Computed values

Calculations on mercury(I) perrhenate (HgReO4) [#14] with r2SCAN+rVV10 and r2SCAN yield a ν of the strongest IR band of 872 cm-1, an intensity of the strongest IR band of 919 km/mol, a total IR intensity of 3079 km/mol and a highest infrared-active longitudinal optical mode frequency of 1001 cm-1.

Calculations on La2HfO5 [#15] with r2SCAN yield a ν of the strongest IR band of 251 cm-1, an intensity of the strongest IR band of 1947 km/mol, a total IR intensity of 8316 km/mol and a highest infrared-active longitudinal optical mode frequency of 630 cm-1.

Calculations on Mg2MnSnO6 [R3] with r2SCAN+U and HSE06 yield a ν of the strongest IR band of 466 cm-1, an intensity of the strongest IR band of 2134 km/mol, a total IR intensity of 8751 km/mol and a highest infrared-active longitudinal optical mode frequency of 750 cm-1.

Calculations on KLiBeF4 [#173] with r2SCAN yield a ν of the strongest IR band of 818 cm-1, an intensity of the strongest IR band of 861 km/mol, a total IR intensity of 2083 km/mol and a highest infrared-active longitudinal optical mode frequency of 905 cm-1.

Calculations on Sr2BiInS5 [#36] with r2SCAN+rVV10 and r2SCAN yield a ν of the strongest IR band of 103 cm-1, an intensity of the strongest IR band of 669 km/mol, a total IR intensity of 4137 km/mol and a highest infrared-active longitudinal optical mode frequency of 365 cm-1.

Calculations on AgMgInF6 [#102] with r2SCAN yield a ν of the strongest IR band of 460 cm-1, an intensity of the strongest IR band of 474 km/mol, a total IR intensity of 2089 km/mol and a highest infrared-active longitudinal optical mode frequency of 549 cm-1.

With r2SCAN, we obtain for Ca2ZnWO6 [#12] a ν of the strongest IR band of 324 cm-1, an intensity of the strongest IR band of 1401 km/mol, a total IR intensity of 10747 km/mol and a highest infrared-active longitudinal optical mode frequency of 777 cm-1.

Calculations on LiCaN [#62] with r2SCAN yield a ν of the strongest IR band of 424 cm-1, an intensity of the strongest IR band of 576 km/mol, a total IR intensity of 2190 km/mol and a highest infrared-active longitudinal optical mode frequency of 591 cm-1.

Calculations on sodalite-type Li4Be3(PO4)3Cl with r2SCAN yield a ν of the strongest IR band of 1034 cm-1, an intensity of the strongest IR band of 5146 km/mol, a total IR intensity of 15499 km/mol and a highest infrared-active longitudinal optical mode frequency of 1157 cm-1.

With r2SCAN, we obtain for Rb4Mg3H10 [#64] a ν of the strongest IR band of 723 cm-1, an intensity of the strongest IR band of 4020 km/mol, a total IR intensity of 25816 km/mol and a highest infrared-active longitudinal optical mode frequency of 1392 cm-1.

With r2SCAN and HSE06, we obtain for EuMoO4F [#14] a ν of the strongest IR band of 714 cm-1, an intensity of the strongest IR band of 1491 km/mol, a total IR intensity of 5745 km/mol and a highest infrared-active longitudinal optical mode frequency of 990 cm-1.

With r2SCAN, we obtain for Ba2CuGaS4 [#11] a ν of the strongest IR band of 295 cm-1, an intensity of the strongest IR band of 554 km/mol, a total IR intensity of 2650 km/mol and a highest infrared-active longitudinal optical mode frequency of 383 cm-1.